Formula	Space group	System	Functional	Migration barrier for interstitial Cu, by a learned potential [eV]	Migration barrier for interstitial Cu in all three directions, by a learned potential [eV]
Sr4Al6O12Te	I-43m	ion: Cu, by: interstitial	the learned potential PET-MAD (on structures that it relaxed and DFT didn't)	1.63	1.63